r²SCANh run on K2BaCuGaSi3 [Pmn21] finished: cell volume (16 atoms) = 454.1 Å³
DFT (r2SCAN) run on BaCuGe3 [No. 107] finished: cell volume (10 atoms) = 212.0 Å³
SevenNet-0 (machine-learned potential) run on Cs2NaAlH6 [No. 225] finished: cell volume (Z = 4) = 654.1 Å³
r²SCAN+D3(BJ) run on InSb2S4Cl [No. 12] finished: cell volume (32 atoms) = 774.8 Å³